Simulation summary

Compound, Symmetry, Functional, Result
Na3AsS4, "Cmc21, no. 36", r²SCAN, cell volume (32 atoms) 705.0 Å³
ordered Mo1.5W0.5N, "Pmm2, no. 25", HSE06, cell volume (6 atoms) 70.53 Å³